[linear response in r2SCAN] monoclinic N5Sc6 (C2/m): electron-phonon coupling constant = 0.18
[linear response in r2SCAN] monoclinic C2NTi8 (C2/m): electron-phonon coupling constant = 0.39